Simulation summary

At the PBEsol level, zincblende GaP in F4̄3m, cubic (at 8 GPa) (remark: doubtful) shows an average Grüneisen parameter at 300 K of 0.423. Measurements on GaP (F-43m) at ambient pressure find a Grüneisen parameter of 0.76 (high-temperature value, thermal expansion).